According to r2SCAN, Ta2Mn3S8 (Pbam) has a 3d-projected local density of states at the Fermi level per eV per manganese atom of 0.25, a 5d-projected local density of states at the Fermi level per eV per tantalum atom of 0.58 and a 3p-projected local density of states at the Fermi level per eV per sulfur atom of 0.069.
At the r2SCAN level, glaserite-type K3NaSe2O8 shows a bulk modulus B of 34 GPa.
At the HSEsol level, 1T-TiSe2 (remark: without LO-TO splitting) shows a maximum zone-center phonon frequency (no LO-TO splitting) of 328 1/cm.
According to PBEsol+DMFT at 600 K with a fixed double counting, Co2Rh4Be3Al2 (I4mm) has a spectral weight on magnetic ions normalised to the total at the poorer edge of the DMFT energy gap, assigned 0 if there is no gap or a broad band sets it of 0.00 %.
According to r2SCAN, Ga3CuP2Se2 (P-4m2) has a Pugh ratio (K/G) of 1.85, a longitudinal wave speed c_L of 5.26 km/s, a shear sound velocity of 2.95 km/s, an average acoustic velocity of 3.28 km/s, a Θ_D of 354 K and a minimum lattice thermal conductivity κ_min of 0.82 W/mK.
According to r2SCAN, PdIrGe2 (P2_1/m) has an average interband ε₂ between 800 and 2500 nm of 27.
At the HSE06 level, ordered CoSb0.5P0.5 (Pmmn) shows a computed bandgap of 0.00 eV.
According to r2SCAN+rVV10 shifted to the HSE06 gap, KInBrCl (P4mm) has a computed absorption edge offset above E_g of 0.02 eV, a photon energy at which the direct absorption coefficient reaches 10 μm⁻¹ of 2.85 eV, a 589 nm absorption coefficient due to k-conserving transitions of 1.6 per μm and an ideal solar cell efficiency for a 0.5 μm thick absorber with direct absorption only of 20.5 %.
According to HSE06 with spin–orbit coupling, SnAg2BaSe3S (P1) has a S (undoped, τ ∝ 1/DOS, 600 K) of -334 uV/K and a S (undoped, τ ∝ 1/DOS, 900 K) of -184 uV/K.
At the r2SCAN level, the (0001) surface of Ta2W5 (R-3m) (6.4 Å film) shows an average DOS within approximately ±0.2 eV of the Fermi level of 0.940 states/eV per atom.
According to r2SCAN, CuGe (P2_13) has an enthalpy of formation of 0.30 eV atom⁻¹.
At the r2SCAN level, Ag5PdLa6 (Cmmm) shows an ε_2^inter(3 eV) of 7.4 and an ε_2^inter(5 eV) of 5.4.
At the LDA level, the Rb2TeCl2Br4 (101) surface (I4/m) (18.3 Å thick) (remark: doubtful: it includes the strain energy of another functional's geometry) shows a surface formation energy of 0.08 J/m2.
At the r2SCAN level, BeMg3Te4 (Cm) (-0.5% uniaxial strain along [010]) shows a longest Mg bond length in the first coordination shell of 2.851 Å and a ⟨ε_⊥⟩ of 0.137 %.
At the r2SCAN+rVV10 level, Sn3SbTe2 (Pnma) shows an enthalpy of formation of -0.17 eV atom⁻¹.
According to r2SCAN, Cd2MgGeTe4 (I-4) has a volume of 35.7 Å³ per atom.
According to r2SCAN, Rh3Ru (Pm-3m) has a plasma frequency ω_p of 8.90 eV, an rms Fermi velocity ⟨v_F²⟩^(1/2) of 6.03 ×10⁵ m/s and a figure of merit ρ_0λ of 3.93 ×10⁻¹⁶ Ω m².
According to DD-RSH-CAM, rocksalt MgO has a computed largest energy gap near the Fermi level of 8.597 eV and a computed energy of the lowest unoccupied state relative to the highest occupied state of 8.597 eV. Measurements on MgO (Fm-3m) find a band gap of 7.8 eV (direct).
According to PBEsol+DMFT, CuMnAu4 (P2/m) has a largest long-lived d-shell local moment in the paramagnetic state of 3.859 Bohr magnetons and a highest instantaneous on-site magnetic moment of the d electrons of 3.944 Bohr magnetons.
According to r2SCAN+rVV10, the Cu(111)/1L-BiOBr contact has a work of separation without relaxation of 0.412 J/m2, an interlayer distance of 2.821 Å, a contact work function of 5.002 eV and a change in vacuum level upon adsorption of the 2D material of -0.555 eV.
At the HSE06+D3 level, Ga2Au2Se3S (Pm) shows a mean distance between the gallium site and the 4 closest atoms of 2.405 Å.
At the vdW-DF2 level, ScGaAl2N4 (Pmm2) shows a frequency of the lowest Γ-point optical mode (negative values denote imaginary frequencies) of 154.3 1/cm.
At the phonons at Γ and the response to a field (r2SCAN+rVV10) level, Se2S (C2) (temperature: 600, bands: hse06, carriers: holes, doping: 19) shows a DC dielectric constant specified in the AMSET settings of 8.9 and an effective polar optical phonon energy ħω_po of 21 meV.
At the r2SCAN+U level, Cr2SiO6 (Pnnm) shows a V_zz at the Cr nucleus of 5.00 ×10²¹ V/m², an asymmetry parameter η of the Cr EFG tensor of 0.36, a magnitude of the Cr quadrupole coupling constant of 18.1 MHz, a highest Cr NQR frequency of 9.27 MHz, a V_zz at the Si nucleus of -2.75 ×10²¹ V/m² and an asymmetry parameter η of the Si EFG tensor of 0.24.